Simulation summary

compound, space group, theory, remark, result
InIrLi2, "F-43m, No. 216", HSE06 + SOC, -, intrinsic carrier concentration ni at T = 300 K 7.6e+21 per cm³; intrinsic carrier concentration ni at T = 600 K 7.6e+21 per cm³; intrinsic carrier concentration ni at T = 900 K 7.6e+21 per cm³
PdSr2O3, "Immm, No. 71", r2SCAN + SOC, "The undoped crystal's own electrons and holes change the coefficient by 10 μV/K or more up to 10¹⁹ per cm³ at 600 K and up to 10²⁰ at 900 K, and the second set's often at heavier doping and lower temperature too. Those values, of which some even have their sign reversed, hang on the gap, and on giving electrons and holes the same relaxation time. r2SCAN usually makes a gap too narrow. HSE06 gives these bands a gap of 2.03 eV", intrinsic carrier concentration ni at T = 300 K 3.1e+15 per cm³; intrinsic carrier concentration ni at T = 600 K 2.1e+18 per cm³; intrinsic carrier concentration ni at T = 900 K 2.2e+19 per cm³
Au2SrGeSe4, "I222, No. 23", r2SCAN + SOC, "The undoped crystal's own electrons and holes change the coefficient by 10 μV/K or more up to 10¹⁸ per cm³ at 900 K, and the second set's often at heavier doping and lower temperature too. Those values hang on the gap, and on giving electrons and holes the same relaxation time. r2SCAN usually makes a gap too narrow. HSE06 gives these bands a gap of 1.11 eV", intrinsic carrier concentration ni at T = 600 K 3.6e+16 per cm³; intrinsic carrier concentration ni at T = 900 K 7.1e+17 per cm³
Al4Zr3C6, "R-3m, No. 166", HSE06 + SOC, -, intrinsic carrier concentration ni at T = 300 K 1.2e+21 per cm³; intrinsic carrier concentration ni at T = 600 K 1.2e+21 per cm³; intrinsic carrier concentration ni at T = 900 K 1.2e+21 per cm³